ordered Sc2In0.5Ga0.5(11-20) surface in P-6m2, no. 187, t_film = 9.9 Å by PBE => γ_surf 1.13 J m⁻²
ZrP2 in Pnma, (010) surface, 5.2 Å film by LDA (remark: doubtful: it includes the strain energy of another functional's geometry) => γ_surf 1.56 J m⁻²